Computed values

| crystal | symmetry | system | functional | RPA adsorption energy of CO [eV] |
|---|---|---|---|---|
| orthorhombic TaV2C | #63 | (010) facet | RPA, on RPBE's structures | -2.89 |